Simulation summary

Task: estimate the LDA result for Ti<sub>3</sub>TaIn<sub>2</sub>C<sub>2</sub> [P3m1].
Answer: cell volume (8 atoms) 114.9 Å³